Calculations on BaGaF6 (space group R-3m, #166) with DFT (r2SCAN) yield a hyperbolic window width of 0.56 eV and an average imaginary part of the interband relative permittivity (800–2500 nm) of 2.2.

Calculations on TiPtZn2 (space group F-43m, #216) with DFT (r2SCAN) yield a volume-normalised absorption cross-section of a small spherical particle in water over 400–700 nm of 14 μm²/μm³ and a volume-normalised absorption cross-section of a small spherical particle in water over 700–1350 nm of 2.3 μm²/μm³.